Calculations on La₃NpP₂N₈ [P-3m1, trigonal] with r²SCAN yield an energy offset ΔE to the next same-spin valence band of 0.84 eV.